Task: estimate the DFT (r2SCAN) result for Li7NbO6 [R3].
Answer: C11 170 GPa, C12 63.0 GPa, C13 65.7 GPa, C33 190 GPa, C44 79.8 GPa and C14 9.5 GPa

Q: What does DFT (r2SCAN) give for PtLa4S7 [C2/m]?
A: The C44 is 40.4 GPa, the C55 is 21.9 GPa, the C66 is 21.1 GPa, the C15 is 20.8 GPa, the C25 is -5.4 GPa and the C35 is -6.1 GPa.

Task: estimate the DFT (r2SCAN) result for Fe9Ti2Zr [R-3m].
Answer: C11 285 GPa, C12 94.8 GPa, C13 82.5 GPa, C33 303 GPa, C44 82.7 GPa and C14 11.1 GPa

Q: What does DFT (r2SCAN) give for In3Rh2La2 [C2/m]?
A: The C44 is 54.5 GPa, the C55 is 40.5 GPa, the C66 is 12.1 GPa, the C15 is 2.3 GPa, the C25 is 1.9 GPa and the C35 is 16.2 GPa.

Task: estimate the DFT (r2SCAN) result for Mg6ScCa [P4/mmm].
Answer: C11 46.0 GPa, C12 34.8 GPa, C13 31.0 GPa, C33 48.6 GPa, C44 36.4 GPa and C66 38.4 GPa

Task: estimate the DFT (r2SCAN) result for Nb2ZrAs [Cmcm].
Answer: C44 90.0 GPa, C55 99.6 GPa and C66 81.9 GPa

Task: estimate the r2SCAN+rVV10 result for Te [R-3].
Answer: C11 55.4 GPa, C12 9.5 GPa, C13 14.9 GPa, C33 20.1 GPa, C44 16.0 GPa and C14 2.7 GPa

Task: estimate the DFT (r2SCAN) result for WLaON2 [P21/c].
Answer: C44 116 GPa, C55 90.5 GPa, C66 113 GPa, C15 -1.3 GPa, C25 -7.2 GPa and C35 -3.8 GPa